DFT results

ditantalum silicide (I4/mcm) / r²SCAN / ΔH$_f$ -0.6 eV/atom [observed: formation enthalpy = -127 kJ/mol (298 K)]
MnCrF$_6$ (P$\bar{1}$) / r²SCAN+U / V/N 12 Å³/atom